DFT results

r²SCAN predicts that a dilute Ba solute in TiNbN2 [P4/mmm] (remark: it replaces Ti; with a chemical potential of -2.86 eV for the replaced atom) has a heat of solution from its element of 3.57 eV.
r²SCAN predicts that an isolated Al solute atom in orthorhombic LiYbSb [#62] (remark: it replaces Sb; with a chemical potential of -3.17 eV for the replaced atom) has a heat of solution from its element of -0.47 eV.